DFT results

bilayer with WTe2 on top of WS2
functional: HSE06 with r2SCAN's spin-orbit shift
calculated energy gap of WS2: 2.04 eV
calculated energy gap of WTe2: 1.14 eV

bilayer with In2Se3-up on top of HfSeS
functional: HSE06 with r2SCAN's spin-orbit shift
calculated energy gap of HfSeS: 1.41 eV
calculated energy gap of In2Se3-up: 1.50 eV

WSeS on SnS2
functional: HSE06 with r2SCAN's spin-orbit shift
calculated energy gap of SnS2: 2.46 eV
calculated energy gap of WSeS: 1.90 eV

bilayer with WSTe on top of MoSe2
functional: HSE06 with r2SCAN's spin-orbit shift
calculated energy gap of MoSe2: 1.79 eV
calculated energy gap of WSTe: 1.65 eV

bilayer with SnO on top of MgAl2Se4
functional: HSE06 with r2SCAN's spin-orbit shift
calculated energy gap of MgAl2Se4: 2.10 eV
calculated energy gap of SnO: 3.96 eV

bilayer with In2Se3-oct on top of TeO2
functional: HSE06 with r2SCAN's spin-orbit shift
calculated energy gap of TeO2: 3.665 eV
calculated energy gap of In2Se3-oct: 1.504 eV

bilayer with CH on top of PtO2
functional: HSE06 with r2SCAN's spin-orbit shift
remark: unreliable, as it has next to no gap
calculated energy gap of PtO2: 3.43 eV
calculated energy gap of CH: 4.32 eV

bilayer with WSSe on top of PtSe2
functional: HSE06 with r2SCAN's spin-orbit shift
calculated energy gap of PtSe2: 1.74 eV
calculated energy gap of WSSe: 1.90 eV

PtTe2 on MoO3
functional: HSE06 with r2SCAN's spin-orbit shift
remark: unreliable, as it has next to no gap
calculated energy gap of MoO3: 3.04 eV
calculated energy gap of PtTe2: 0.646 eV

bilayer with Bi2Te3 on top of WS2
functional: HSE06 with r2SCAN's spin-orbit shift
calculated energy gap of WS2: 2.04 eV

bilayer with Mo0.5W0.5Se2 on top of MgAl2Se4
functional: HSE06 with r2SCAN's spin-orbit shift
calculated energy gap of MgAl2Se4: 2.101 eV
calculated energy gap of Mo0.5W0.5Se2: 1.759 eV

bilayer with In2Se3-tet on top of HfSe2
functional: HSE06 with r2SCAN's spin-orbit shift
calculated energy gap of HfSe2: 1.13 eV
calculated energy gap of In2Se3-tet: 1.50 eV

antimonene on PtTeSe
functional: HSE06 with r2SCAN's spin-orbit shift
calculated energy gap of PtTeSe: 1.13 eV
calculated energy gap of antimonene: 1.47 eV

bilayer with YOI on top of GaGeTe
functional: HSE06 with r2SCAN's spin-orbit shift
calculated energy gap of GaGeTe: 1.58 eV
calculated energy gap of YOI: 4.44 eV

bilayer with ZrSeS on top of PtTe2
functional: HSE06 with r2SCAN's spin-orbit shift
remark: unreliable, as it has next to no gap
calculated energy gap of PtTe2: 0.646 eV
calculated energy gap of ZrSeS: 1.376 eV

bilayer with CdBr2 on top of BiITe
functional: HSE06 with r2SCAN's spin-orbit shift
calculated energy gap of BiITe: 1.17 eV
calculated energy gap of CdBr2: 4.38 eV